[r²SCAN] Sn8S4SeTe3 in #12, -1% uniaxial strain along [001]: maximum first-shell S–neighbour separation r_max = 3.129 angstrom, mean lateral strain ε_lat = 0.336 %